First-principles data

| crystal | space group | theory | result |
|---|---|---|---|
| Nb2CrO6 | C2/m | r2SCAN+U | formation energy -2.74 eV/atom |
| Os4SmB4 | P4_2/n | DFT (r2SCAN) | mass per unit volume 13.89 g/cm^3; ΔE vs. competing phases -27 meV/atom; D(E_F) 0.73 per eV per atom |
| orthorhombic cobalt monophosphide | - | DFT (r2SCAN) | spectral reflectance R(λ) at 450 nm 41 %; spectral reflectance R(λ) at 550 nm 49 %; spectral reflectance R(λ) at 633 nm 50 %; spectral reflectance R(λ) at 650 nm 50 % |
| GaCu2Sc | P4/mmm | hybrid DFT (HSE06) | Debye temperature derived from elastic moduli 256.5 K |